First-principles data

According to PBE, face-centered cubic Zr has a unit-cell volume (4 atoms) of 92.46 Å³.

According to PET-OMAD-S (machine-learned potential), AlB2N3 [Cmc21] has a unit cell volume of 172.2 Å³ and a number of atoms in the cell of 24.

At the PET-OMat-S (machine-learned potential) level, cubic LiInAuSn [F-43m, #216] shows a cell volume (16 atoms) of 337.3 Å³ and a volume per atom of 21.08 Å³.

According to PBEsol, YScAl2O6 [P21/c] has a unit cell volume (Z = 2) of 225.8 Å³.